Q: What does r2SCAN give for tetragonal La2Ni3OsSi4 (lanthanum nickel osmium silicide) (P-4m2, No. 115)?
A: The DOS at the Fermi level (SOC included) is 0.37 per eV per atom and the cohesive energy E_c including the spin-orbit interaction is 5.56 eV/atom.

Task: estimate the r2SCAN result for tetragonal Pd2Ni intermetallic (I4/mmm, No. 139) (under uniaxial strain of +3% in the [001] direction) (remark: without LO-TO splitting).
Answer: highest phonon wavenumber at q = 0 (without LO–TO splitting) 231 cm-1

Q: What does r2SCAN give for tetragonal TiCuGeAs (P4/nmm, No. 129)?
A: The mean net atomic charge of Ti from Bader analysis is 1.42 e, the mean net atomic charge of Cu from Bader analysis is 0.11 e, the mean net atomic charge of Ge from Bader analysis is -0.51 e and the mean net atomic charge of As from Bader analysis is -1.01 e.

Q: What does r2SCAN+rVV10 give for tetragonal CdSnP2 (101) on top of tetragonal CdSnAs2 (101), lattice match 3 (remark: not checked against measurements)?
A: The valence-band offset (CdSnP2 minus CdSnAs2) is -0.33 eV and the conduction-band offset (CdSnP2 minus CdSnAs2) is 0.50 eV.

Task: estimate the r2SCAN result for cubic Ni7Au intermetallic (Fm-3m, No. 225).
Answer: log-log slope of magnetic moment versus volume 1.32 and bulk modulus (K) 193 GPa

Task: estimate the r2SCAN result for the (4 0 -1) monoclinic Pr2Ta2O7Cl2 surface (C2/m, No. 12) (top layer Cl, then O).
Answer: γ_surf 0.83 J/m2

Task: estimate the r2SCAN result for a (0001)-oriented surface of hexagonal Y3Mg3PtZn2 intermetallic (P-62m, No. 189) (top layer Mg3Zn2, then Y3Pt).
Answer: work function 3.56 eV

Task: estimate the r2SCAN result for hexagonal Sc6AuBi2 intermetallic (P-62m, No. 189).
Answer: worst-axis ρ_0λ 64.3 ×10⁻¹⁶ Ω m² and current spin polarisation P 53 %